Simulation summary

With r2SCAN, we obtain for Hf2CuNi (Amm2, orthorhombic) a conventional cell volume of 131.6 Å³ and a number of formula units Z of 2.
Calculations on Pb2CdSnTe4 (P4mm, tetragonal) with PET-OMAD-S (machine-learned potential) yield a volume of the conventional unit cell (Z = 1) of 249.9 Å³.
Calculations on Hf5Ti3Mo6 (Pm, monoclinic) with r2SCAN yield a cell volume of 249.1 Å³ and a number of formula units Z of 1.
Calculations on Mo2AsP (P-6m2, hexagonal) with r2SCAN yield a conventional cell volume of 60.99 Å³, a number of formula units Z of 1 and a volume per atom of 15.25 Å³.
Calculations on CaFe2TeF4 (R-3m, rhombohedral) with r²SCAN+U yield a unit cell volume (hexagonal axes, Z = 3) of 363.4 Å³.
With r2SCAN, we obtain for Sc2VCo5B2 (P4/mbm) a volume of the conventional unit cell (Z = 2) of 223.2 Å³.
Calculations on W2Si3Ge (Amm2, orthorhombic) with PBEsol yield a unit cell volume of 165.5 Å³ and a number of formula units Z of 2.
With PET-OMat-S (machine-learned potential), we obtain for Li2Ba2ZrSe4S (Cm, monoclinic) a unit-cell volume (Z = 2) of 529.6 Å³.
Calculations on Cs2NaAu2 (C2/c, monoclinic) with r2SCAN yield a conventional cell volume (Z = 4) of 766.4 Å³.
Calculations on ScZrP2 (P4/mmm) with r2SCAN yield a volume of the unit cell of 74.32 Å³, a number of formula units Z of 1 and a volume per atom of 18.58 Å³.
Calculations on Al8Ge (I4/mmm) with r2SCAN yield a conventional cell volume (18 atoms) of 290.2 Å³.
Calculations on MgHgSiGeP4 (I-4, tetragonal) with r2SCAN yield a cell volume V (16 atoms) of 345.3 Å³ and a volume per atom of 21.58 Å³.
Calculations on WCuIrRh (F222) with r2SCAN yield a volume of the unit cell of 220.8 Å³, a number of formula units Z of 4 and a volume per atom of 13.80 Å³.
Calculations on wurtzite InP (P63mc) with PBEsol yield a unit cell volume (Z = 2) of 101.5 Å³.
With MACE-MPA-0 (machine-learned potential), we obtain for Ni (P63/mmc) a cell volume (4 atoms) of 43.64 Å³ and a volume per atom of 10.91 Å³.
With r²SCAN+D3(BJ), we obtain for VTe3 (Cmcm, orthorhombic) a unit cell volume (Z = 4) of 393.5 Å³.